Q: What does r2SCAN give for Pd2Au5In (space group Pbam)?
A: The 4d orbital population per Pd atom (occupied states) is 9.4, the centroid of the occupied Pd 4d PDOS (EF = 0) is -2.65 eV, the 5d orbital population per Au atom (occupied states) is 9.7, the centroid of the occupied Au 5d PDOS (EF = 0) is -4.42 eV, the 5s orbital population per In atom (occupied states) is 1.2 and the centroid of the occupied In 5s PDOS (EF = 0) is -6.43 eV.

Q: What does r2SCAN give for beta-MoB2 (at 10 GPa)?
A: The lowest Γ-point phonon frequency excluding acoustic modes (imaginary reported as negative) is 201.1 1/cm.

Q: What does r2SCAN+rVV10 give for Cm6IrCl11 (space group C2/m)?
A: The calculated bandgap energy is 0.59 eV.

Q: What does Boltzmann equation in PET-OMat, on a structure that the potential relaxed and DFT didn't give for LuMoO3 (space group R3c) (temperature: 300)?
A: The Tr(κL)/3 at 300 K (BTE, ML interatomic potential) is 17.56 W/m-K, the phonon thermal conductivity in the direction of highest conductivity at 300 K from Boltzmann transport calculations with an ML potential is 18.25 W/m-K, the lowest principal lattice thermal conductivity (LTC) at 300 K from a phonon BTE calculation with a machine learning potential (MLP) is 17.21 W/m-K, the anisotropy factor κ_lat(max)/κ_lat(min) at T = 300 K from the BTE with MLIP force constants is 1.06, the average lattice thermal conductivity without isotope scattering at 300 K from the Boltzmann transport equation with a machine-learned interatomic potential is 17.80 W/m-K and the MLIP-BTE average phonon linewidth normalized by frequency at 300 K is 1.40 %.

Task: estimate the r2SCAN result for YSc2HfRh4 (space group R-3m).
Answer: Re(ε) at 633 nm -2.8 and imaginary part of the dielectric function at 633 nm 12

Q: What does r2SCAN+rVV10 give for RbK2NaI4 (space group P2/m)?
A: The energy offset between the first and second valence bands is 0.00 eV.

Q: What does HSE06 with spin–orbit coupling give for valence-band holes in La(CN2)F (space group Cmcm)?
A: The S (600 K, doping 1e+18 cm⁻³) is 582 μV/K, the S (600 K, doping 1e+19 cm⁻³) is 385 μV/K, the S (600 K, doping 1e+20 cm⁻³) is 197 μV/K and the S (600 K, doping 1e+21 cm⁻³) is 64 μV/K.

Q: What does r2SCAN with HSE06 band edges give for crystalline Hf3VN4 in contact with Al2O3 (remark: a learned potential made the glass; doubtful)?
A: The hole Schottky barrier is 3.573 eV.

Q: What does r2SCAN give for Rb3Ca2RhO6 (space group C2/m)?
A: The Rh magnetic moment is 0.98 μ_B.

Q: What does r2SCAN+rVV10 give for C5H9NO2PbS (space group P21)?
A: The bulk modulus divided by modulus of rigidity is 1.99, the longitudinal sound velocity vL is 3.29 km s⁻¹, the shear sound velocity is 1.80 km s⁻¹, the mean acoustic wave velocity is 2.01 km s⁻¹, the TD is 281 K and the theoretical minimum κL is 0.84 W/m-K.

Task: estimate the r2SCAN result for Ba2In5Ge3 (space group P-4m2).
Answer: elastic constant C11 62.7 GPa, elastic constant C12 46.2 GPa, elastic constant C13 27.7 GPa, elastic constant C33 75.7 GPa, elastic constant C44 19.6 GPa and elastic constant C66 17.9 GPa

Task: estimate the r2SCAN result for PtAg2Au5 (space group Pbam).
Answer: mean Bader charge on platinum atoms -0.21 e, mean Bader charge on silver atoms 0.31 e and mean Bader charge on gold atoms -0.08 e